Calculations on Zr₃Sb (Pm3̄m) with DFT-LDA yield a volume of the conventional unit cell of 84.02 Å³ and a number of atoms in the cell of 4.
Calculations on SrScAgSeTe₂ (Cmcm) with PET-OMAD-S+D3(BJ) (machine-learned potential) yield a volume of the conventional unit cell (24 atoms) of 591.8 Å³.
Calculations on LuNiH₄ (Cmcm) with r2SCAN meta-GGA yield a volume of the conventional unit cell of 183.8 Å³ and a number of atoms in the cell of 24.
With SCAN+rVV10, we obtain for Ba2RhPd (R3m) a volume of the conventional unit cell (hexagonal axes, Z = 3) of 439.2 Å³ and a volume per atom of 36.60 Å³.